DFT results

Compound & Symmetry & Case & Theory & Result & experiment \\
\hline
zirconium dodecaboride (ZrB$_{12}$) & Fm$\bar{3}$m, no. 225 & element: Zr & a learned potential, harmonic, on a structure that the potential relaxed and DFT didn't & first phononic band gap edge ratio from a machine-learned interatomic potential (upper/lower, 1 when there is no gap) 1.21; ZPE (MLIP) 119.7 meV/atom; harmonic lattice entropy at 298 K from ML force field phonons 116 J/(mol K); average vibrational frequency of Zr from a machine-learning potential 140 cm-1; √⟨u²⟩ per Cartesian direction for Zr at T = 298 K (machine-learned force field) 0.067 angstrom & - \\
wurtz-stannite CdLi$_2$SiS$_4$ & - & - & a learned potential, harmonic, on a structure that the potential relaxed and DFT didn't & first phononic band gap edge ratio from a machine-learned interatomic potential (upper/lower, 1 when there is no gap) 1.03; ZPE (MLIP) 51.8 meV/atom; harmonic lattice entropy at 298 K from ML force field phonons 200.0 J/(mol K) & - \\
titanium rhenium osmium antimonide (TiReOsSb) & P4/nmm, no. 129 & element: Sb & a learned potential, harmonic, on a structure that the potential relaxed and DFT didn't & first phononic band gap edge ratio from a machine-learned interatomic potential (upper/lower, 1 when there is no gap) 1.08; ZPE (MLIP) 32.7 meV/atom; harmonic lattice entropy at 298 K from ML force field phonons 126.8 J/(mol K); average vibrational frequency of Sb from a machine-learning potential 178 cm-1; √⟨u²⟩ per Cartesian direction for Sb at T = 298 K (machine-learned force field) 0.055 angstrom & - \\
lithium tetrafluoroborate (LiBF$_4$) & Pna2$_1$, no. 33 & - & a learned potential, harmonic, on a structure that the potential relaxed and DFT didn't & first phononic band gap edge ratio from a machine-learned interatomic potential (upper/lower, 1 when there is no gap) 1.14; ZPE (MLIP) 84.9 meV/atom; harmonic lattice entropy at 298 K from ML force field phonons 115.2 J/(mol K) & - \\
Na2AgVSe4 & I-42m & element: Na & a learned potential, harmonic, on a structure that the potential relaxed and DFT didn't & first phononic band gap edge ratio from a machine-learned interatomic potential (upper/lower, 1 when there is no gap) 1.21; ZPE (MLIP) 25.4 meV/atom; harmonic lattice entropy at 298 K from ML force field phonons 332.0 J/(mol K); average vibrational frequency of Na from a machine-learning potential 118 cm-1; √⟨u²⟩ per Cartesian direction for Na at T = 298 K (machine-learned force field) 0.229 angstrom & - \\
cerium ruthenium nitride (CeRuN$_2$) & P4/mmm, no. 123 & - & a learned potential, harmonic, on a structure that the potential relaxed and DFT didn't & first phononic band gap edge ratio from a machine-learned interatomic potential (upper/lower, 1 when there is no gap) 1.51; ZPE (MLIP) 57.0 meV/atom; harmonic lattice entropy at 298 K from ML force field phonons 96.4 J/(mol K) & - \\
calcium ferrite (CaFe$_2$O$_4$) & Fd$\bar{3}$m, no. 227 & - & a learned potential, harmonic, on a structure that the potential relaxed and DFT didn't & first phononic band gap edge ratio from a machine-learned interatomic potential (upper/lower, 1 when there is no gap) 1.03; ZPE (MLIP) 63.0 meV/atom; harmonic lattice entropy at 298 K from ML force field phonons 133.0 J/(mol K) & CaFe2O4 (Pnma): standard entropy 34.74 cal/(mol K) (298 K) \\
rhenium oxytrichloride (ReOCl$_3$) & C2/m, no. 12 & - & a learned potential, harmonic, on a structure that the potential relaxed and DFT didn't & first phononic band gap edge ratio from a machine-learned interatomic potential (upper/lower, 1 when there is no gap) 1.14; ZPE (MLIP) 45.6 meV/atom; harmonic lattice entropy at 298 K from ML force field phonons 144.0 J/(mol K) & - \\
TiSiTe & P4/nmm, no. 129 & - & a learned potential, harmonic, on a structure that the potential relaxed and DFT didn't & first phononic band gap edge ratio from a machine-learned interatomic potential (upper/lower, 1 when there is no gap) 1.1; ZPE (MLIP) 39.9 meV/atom; harmonic lattice entropy at 298 K from ML force field phonons 84.9 J/(mol K) & - \\
Ruddlesden-Popper strontium orthotitanate (Sr2TiO4) & I4/mmm, no. 139 & - & a learned potential, harmonic, on a structure that the potential relaxed and DFT didn't & first phononic band gap edge ratio from a machine-learned interatomic potential (upper/lower, 1 when there is no gap) 1; ZPE (MLIP) 57.1 meV/atom; harmonic lattice entropy at 298 K from ML force field phonons 156.1 J/(mol K) & standard entropy 38 cal/(mol K) (298.16 K, low-temperature calorimetry) \\
hafnium cobalt germanide (HfCoGe) & P$\bar{6}$2m, no. 189 & - & a learned potential, harmonic, on a structure that the potential relaxed and DFT didn't & first phononic band gap edge ratio from a machine-learned interatomic potential (upper/lower, 1 when there is no gap) 1; ZPE (MLIP) 32.2 meV/atom; harmonic lattice entropy at 298 K from ML force field phonons 98.7 J/(mol K) & - \\
tin ruthenium selenide (SnRuSe) & Pmn2$_1$, no. 31 & element: Sn & a learned potential, harmonic, on a structure that the potential relaxed and DFT didn't & first phononic band gap edge ratio from a machine-learned interatomic potential (upper/lower, 1 when there is no gap) 1; ZPE (MLIP) 33.8 meV/atom; harmonic lattice entropy at 298 K from ML force field phonons 93.0 J/(mol K); average vibrational frequency of Sn from a machine-learning potential 144 cm-1; √⟨u²⟩ per Cartesian direction for Sn at T = 298 K (machine-learned force field) 0.070 angstrom & - \\
K-Pt-Tl compound KPtTl & Pnma, no. 62 & - & a learned potential, harmonic, on a structure that the potential relaxed and DFT didn't & first phononic band gap edge ratio from a machine-learned interatomic potential (upper/lower, 1 when there is no gap) 1; ZPE (MLIP) 17.9 meV/atom; harmonic lattice entropy at 298 K from ML force field phonons 140.7 J/(mol K) & - \\
CsOH·2H$_2$O & P4mm, no. 99 & - & a learned potential, harmonic, on a structure that the potential relaxed and DFT didn't & first phononic band gap edge ratio from a machine-learned interatomic potential (upper/lower, 1 when there is no gap) 1.13; ZPE (MLIP) 197.6 meV/atom; harmonic lattice entropy at 298 K from ML force field phonons 160.2 J/(mol K) & - \\
WCsO$_4$H & P2$_1$/c, no. 14 & - & a learned potential, harmonic, on a structure that the potential relaxed and DFT didn't & first phononic band gap edge ratio from a machine-learned interatomic potential (upper/lower, 1 when there is no gap) 1.06; ZPE (MLIP) 99.5 meV/atom; harmonic lattice entropy at 298 K from ML force field phonons 158.9 J/(mol K) & - \\
niobium tin hydride (Nb$_3$SnH$_2$) & P4$_2$/mmc, no. 131 & element: H & a learned potential, harmonic, on a structure that the potential relaxed and DFT didn't & first phononic band gap edge ratio from a machine-learned interatomic potential (upper/lower, 1 when there is no gap) 3.77; ZPE (MLIP) 102.2 meV/atom; harmonic lattice entropy at 298 K from ML force field phonons 130.8 J/(mol K); average vibrational frequency of H from a machine-learning potential 1310 cm-1; √⟨u²⟩ per Cartesian direction for H at T = 298 K (machine-learned force field) 0.125 angstrom & - \\
calcium gold arsenide (Ca$_2$AuAs) & Fm$\bar{3}$m, no. 225 & - & PET-OMAD, harmonic (on a structure that the potential relaxed and DFT didn't) & first phononic band gap edge ratio from a machine-learned interatomic potential (upper/lower, 1 when there is no gap) 1.37; ZPE (MLIP) 22.3 meV/atom; harmonic lattice entropy at 298 K from ML force field phonons 171.6 J/(mol K); MLIP harmonic C$_V$(298 K) 96.4 J/(mol K) & - \\
La3Au3As4 & C2/m & - & PET-MAD, harmonic, on a structure that the potential relaxed and DFT didn't & first phononic band gap edge ratio from a machine-learned interatomic potential (upper/lower, 1 when there is no gap) 1.13; ZPE (MLIP) 19.9 meV/atom; harmonic lattice entropy at 298 K from ML force field phonons 444 J/(mol K) & - \\
holmium nickel beryllium boride (Ho$_2$Ni$_2$BeB$_6$) & Cmmm, no. 65 & element: Be & a learned potential, harmonic, on a structure that the potential relaxed and DFT didn't & first phononic band gap edge ratio from a machine-learned interatomic potential (upper/lower, 1 when there is no gap) 1.13; ZPE (MLIP) 78.5 meV/atom; harmonic lattice entropy at 298 K from ML force field phonons 179 J/(mol K); average vibrational frequency of Be from a machine-learning potential 416 cm-1; √⟨u²⟩ per Cartesian direction for Be at T = 298 K (machine-learned force field) 0.085 angstrom & - \\
strontium calcium nickel phosphide (SrCaNi$_2$P$_2$) & P6$_3$/mmc, no. 194 & - & a learned potential, harmonic, on a structure that the potential relaxed and DFT didn't & first phononic band gap edge ratio from a machine-learned interatomic potential (upper/lower, 1 when there is no gap) 1.29; ZPE (MLIP) 35.9 meV/atom; harmonic lattice entropy at 298 K from ML force field phonons 180.6 J/(mol K) & - \\
Ba-Ca-Nd-Zn compound Ba$_7$CaNd$_4$Zn$_{24}$ & Cm, no. 8 & - & a learned potential, harmonic, on a structure that the potential relaxed and DFT didn't & first phononic band gap edge ratio from a machine-learned interatomic potential (upper/lower, 1 when there is no gap) 1; ZPE (MLIP) 19.3 meV/atom; harmonic lattice entropy at 298 K from ML force field phonons 1602 J/(mol K) & - \\
Na$_2$KB$_3$O$_6$ & P$\bar{1}$, no. 2 & element: Na & a learned potential, harmonic, on a structure that the potential relaxed and DFT didn't & first phononic band gap edge ratio from a machine-learned interatomic potential (upper/lower, 1 when there is no gap) 1.28; ZPE (MLIP) 98.1 meV/atom; harmonic lattice entropy at 298 K from ML force field phonons 224 J/(mol K); average vibrational frequency of Na from a machine-learning potential 178 cm-1; √⟨u²⟩ per Cartesian direction for Na at T = 298 K (machine-learned force field) 0.137 angstrom & - \\
rubidium cadmium indium arsenide (Rb$_2$CdIn$_4$As) & P4mm, no. 99 & - & PET-MAD, harmonic (on a structure that the potential relaxed and DFT didn't) & first phononic band gap edge ratio from a machine-learned interatomic potential (upper/lower, 1 when there is no gap) 1.1; ZPE (MLIP) 16.1 meV/atom; harmonic lattice entropy at 298 K from ML force field phonons 395.2 J/(mol K); MLIP harmonic C$_V$(298 K) 196.0 J/(mol K) & - \\
KTi4As5 & P-6m2 & - & PET-MAD, harmonic, on a structure that the potential relaxed and DFT didn't & first phononic band gap edge ratio from a machine-learned interatomic potential (upper/lower, 1 when there is no gap) 1; ZPE (MLIP) 33.4 meV/atom; harmonic lattice entropy at 298 K from ML force field phonons 310 J/(mol K) & - \\